Simulation summary

Formula; Symmetry; Case; Theory; Remark; Result
TiBr2I; Ama2; neutral Ti vacancy, 32-atom cell; optB88-vdW; doubtful; total spin magnetic moment of the cell 0.440 Bohr magnetons
BaAg2F8; I422, tetragonal; neutral vacancy on the silver sublattice, supercell size: 33 atoms; vdW-DF2; -; "total spin magnetic moment of the cell 2.999 Bohr magnetons; maximum atom-resolved spin moment 0.664 Bohr magnetons"
2H-CuGaO2; P6_3/mmc, hexagonal; gallium-site titanium, sublattice concentration 1/8; PBEsol; doubtful: the moment doesn't fit the electron count, so bands are partly filled on this k-mesh; "total spin magnetic moment of the cell 0.723 Bohr magnetons; maximum atom-resolved spin moment 0.602 Bohr magnetons"
Ga5Al3N8; R3m; Eu substituting for Al (site 2 of 3), 16.7% Eu; PBEsol; -; "total spin magnetic moment of the cell 6.001 Bohr magnetons; maximum atom-resolved spin moment 6.077 Bohr magnetons"